{"compound": "tetragonal Bi2BrEuO4", "space_group": "P4/mmm", "system": "at 300 K", "method": "DFT-r2SCAN", "cubic anharmonic force as a percentage of the harmonic force at classical thermal displacements": 15, "% of heat-carrying phonon scattering from 4ph processes": 12, "100 × κC/(κP + κC)": 3}
{"compound": "Mg3Rh4Ge", "space_group": "P4/mmm", "method": "DFT-r2SCAN", "remark": "metallic, and in good metals electrons carry most of the heat", "ratio of bulk modulus to shear modulus": 1.83, "longitudinal wave speed cL [km/s]": 5.68, "transverse wave speed cT [km/s]": 3.20, "average sound speed v_avg [km/s]": 3.56, "Debye characteristic temperature [K]": 437, "minimum phonon thermal conductivity [W/m·K]": 1.1}
{"compound": "tetragonal ordered Ba0.5Sr0.5F2", "space_group": "P4/mmm", "method": "DFT-r2SCAN", "root-mean-square displacement of Ba along one axis at 298 K [Å]": 0.087, "root-mean-square displacement of Sr along one axis at 298 K [Å]": 0.088, "root-mean-square displacement of F along one axis at 298 K [Å]": 0.108}
{"compound": "orthorhombic H7K3Ru", "space_group": "Fmm2", "method": "DFT-r2SCAN", "occupation n_3p per K atom": 6.0, "mean energy of the filled potassium 3p states measured from the valence band edge [eV]": -13.80, "occupation n_4d per Ru atom": 7.5, "mean energy of the filled ruthenium 4d states measured from the valence band edge [eV]": -1.60, "occupation n_1s per H atom": 1.3, "mean energy of the filled hydrogen 1s states measured from the valence band edge [eV]": -2.78}
{"compound": "KUS3", "space_group": "P63/mmc", "method": "DFT-r2SCAN", "B0 [GPa]": 31}
{"compound": "tetragonal Ag4BaMg4", "space_group": "I4/m", "method": "DFT-r2SCAN", "remark": "metallic, and in good metals electrons carry most of the heat", "ratio of bulk modulus to shear modulus": 3.09, "longitudinal wave speed cL [km/s]": 3.55, "transverse wave speed cT [km/s]": 1.69, "average sound speed v_avg [km/s]": 1.90, "Debye characteristic temperature [K]": 193, "minimum phonon thermal conductivity [W/m·K]": 0.45}
{"compound": "Ba2SrFe2O6", "space_group": "I4/mmm", "method": "r²SCAN+U", "remark": "without LO-TO splitting", "highest optical phonon frequency at Γ [cm-1]": 583}
{"compound": "orthorhombic CaCl5InTl2", "space_group": "Cmc2_1", "method": "r²SCAN+rVV10", "In quadrupolar coupling constant CQ (absolute value) [MHz]": 84.6, "highest-frequency In NQR line [MHz]": 13.2}
{"compound": "trigonal InS3Si", "space_group": "P-31m", "system": "-0.5% biaxial strain in the (0001) plane", "method": "r²SCAN+D3(BJ)", "remark": "without LO-TO splitting", "highest optical phonon frequency at Γ [cm-1]": 592}
{"compound": "tetragonal ordered Si0.5Ge0.5", "space_group": "P4_322", "method": "PBEsol on HSE06 bands with spin–orbit coupling", "directionally averaged hole mobility at 300 K [cm²/Vs]": 1495, "basal-plane hole mobility at 300 K [cm²/Vs]": 1381, "μh,c (300 K) [cm²/Vs]": 1722, "longitudinal hole mobility μh (along the stress, T = 300 K) [cm²/Vs]": 1722, "μp (⊥ stress, avg., 300 K) [cm²/Vs]": 1381}
{"compound": "Re6IrPd", "space_group": "P-6m2", "method": "DFT-r2SCAN", "Re(ε) at 633 nm": 12, "imaginary part of the dielectric constant at a wavelength of 633 nm": 28}
{"compound": "monoclinic IrNi4V", "space_group": "C2/m", "method": "DFT-r2SCAN", "nearest-neighbour V–Ni distance [Å]": 2.50, "nearest-neighbour Ni–Ir distance [Å]": 2.51}
{"compound": "orthorhombic GeSbY", "space_group": "Cmcm", "method": "DFT-r2SCAN", "reflectivity at 450 nm [%]": 50, "reflectivity at 550 nm [%]": 49, "reflectivity at 633 nm [%]": 52, "reflectivity at 650 nm [%]": 53}
{"compound": "orthorhombic ordered Mg0.5Zn0.5F2", "space_group": "Pnc2", "system": "at 600 K", "method": "DFT-r2SCAN", "κL [W/m·K]": 3.3, "monoisotopic lattice thermal conductivity [W/m·K]": 3.3, "lattice contribution to the thermal conductivity with 100 nm grains [W/m·K]": 2.9, "lattice contribution to the thermal diffusivity [mm²/s]": 0.93, "ρc_v [MJ/(m³ K)]": 3.58, "heat-capacity-weighted anharmonic linewidth-to-frequency ratio in percent": 5.0}
{"compound": "triclinic BiS2Sc", "space_group": "P1", "method": "r²SCAN+rVV10 and r²SCAN", "remark": "signs depend on the cell's orientation", "e11 [C m⁻²]": -0.07, "e12 [C m⁻²]": 0.09, "e13 [C m⁻²]": 0.04, "e14 [C m⁻²]": -0.20, "e15 [C m⁻²]": 0.48, "e16 [C m⁻²]": 0.02}
{"compound": "Ba3ZrO5", "space_group": "P4/mmm", "method": "DFT-r2SCAN", "density ρ [g cm⁻³]": 5.92, "energy relative to the most stable decomposition products [meV per atom]": 15, "crystal binding energy relative to isolated atoms [eV atom⁻¹]": 6.12}
{"compound": "tetragonal Ge3Nb5", "space_group": "I4/mcm", "method": "DFT-PBEsol", "cell volume per atom [Å³ per atom]": 16.5}
{"compound": "ordered In0.5Ga0.5Te", "system": "atomically thin sheet", "method": "DFT (LDA)", "remark": "doubtful", "electron affinity χ [eV]": 4.16}
{"compound": "film of Si0.9La0.1O1.42N0.35 on 4H-SiC", "method": "dielectric-dependent PBE0", "remark": "a learned potential made the glass", "computed insulator band gap [eV]": 6.970}
{"compound": "rock-salt PbSe", "space_group": "Fm-3m", "system": "Ni_{Pb} defect, 1 in 16", "method": "DFT (LDA)", "total spin magnetic moment of the cell [Bohr magnetons]": 2, "maximum local spin moment [Bohr magnetons]": 1.174}
{"compound": "hexagonal MgSc6Te2", "space_group": "P-62m", "method": "DFT-r2SCAN", "cell volume per atom [Å³ per atom]": 23.4}
{"compound": "orthorhombic AlRhZr2", "space_group": "Amm2", "method": "DFT-r2SCAN", "Re(ε) at 633 nm": -5.8, "imaginary part of the dielectric constant at a wavelength of 633 nm": 24}
{"compound": "orthorhombic As4CuSn3", "space_group": "Pmn2_1", "method": "r²SCAN+rVV10", "enthalpy of formation [eV atom⁻¹]": -0.03}
{"compound": "orthorhombic ordered Ga0.25Al0.75N", "space_group": "Pmn2_1", "method": "DFT-r2SCAN", "density ρ [g cm⁻³]": 4.03, "energy relative to the most stable decomposition products [meV per atom]": 2, "crystal binding energy relative to isolated atoms [eV atom⁻¹]": 5.48}
{"compound": "tetragonal NbNiTa", "space_group": "P4/nmm", "system": "on the lattice of TaNbPd", "method": "DFT-r2SCAN", "DOS near EF (about ±0.2 eV) [states/eV per atom]": 0.932}
{"compound": "tetragonal Al7AuCa2", "space_group": "P4mm", "method": "DFT-r2SCAN", "unscreened Drude plasma energy [eV]": 4.17, "lowest principal unscreened plasma frequency [eV]": 1.57, "lowest bulk plasmon energy [eV]": 13.35, "solar absorptivity of the opaque material [%]": 39, "luminous transmittance T_lum for a 10 nm thin film [%]": 14, "energy width ΔE of the hyperbolic window [eV]": 0.22}
{"compound": "Nb3CrGa2C2", "space_group": "P3m1", "method": "DFT-r2SCAN", "remark": "metallic, and in good metals electrons carry most of the heat", "ratio of bulk modulus to shear modulus": 1.74, "longitudinal wave speed cL [km/s]": 6.46, "transverse wave speed cT [km/s]": 3.69, "average sound speed v_avg [km/s]": 4.10, "Debye characteristic temperature [K]": 507, "minimum phonon thermal conductivity [W/m·K]": 1.3}
{"compound": "rhombohedral Am3NaO6Ta", "space_group": "R-3c", "method": "DFT-r2SCAN", "enthalpy of formation [eV atom⁻¹]": -2.87}
{"compound": "tetragonal ordered BaZn3.5Cd0.5", "space_group": "P-4m2", "system": "-2% uniaxial strain along [110]", "method": "DFT-PBEsol", "computed bandgap [eV]": 0.00}
{"compound": "orthorhombic Ba3Cl2Cu2O4", "space_group": "Pmma", "method": "r²SCAN with spin–orbit coupling", "magnetocrystalline anisotropy (MCA) [meV per magnetic atom]": 0.13}
{"compound": "monoclinic Cl12CuRb4Sb2", "space_group": "C2/m", "method": "r²SCAN+rVV10", "enthalpy of formation [eV atom⁻¹]": -1.61}
{"compound": "monoclinic In2Mg3Zn2", "space_group": "C2/m", "method": "DFT-r2SCAN", "EFG Vzz (Zn) [×10²¹ V/m²]": 2.68, "EFG asymmetry (Zn)": 0.87, "Zn quadrupolar coupling constant CQ (absolute value) [MHz]": 7.89, "highest-frequency Zn NQR line [MHz]": 2.13, "EFG Vzz (In) [×10²¹ V/m²]": 7.07, "EFG asymmetry (In)": 0.03}